Simulation summary

Ca3Cu2Zn2As4 in P-3m1, La on Ca's site, site 1a at 0 0 0, in the growth that favours it most by r2SCAN with HSE06 band edges => formation energy with Fermi level at valence band top (charge +1) 0.57 eV, formation energy with Fermi level at valence band top (charge 0) 0.92 eV, formation energy with Fermi level at valence band top (charge -2) 3.02 eV
CuBS2 in #122, point defect V_B, in the growth that favours it most by r2SCAN with HSE06 band edges => formation energy with Fermi level at valence band top (charge +2) 2.78 eV, formation energy with Fermi level at valence band top (charge +1) 2.40 eV, formation energy with Fermi level at valence band top (charge -2) 4.50 eV, formation energy with Fermi level at valence band top (charge -3) 5.53 eV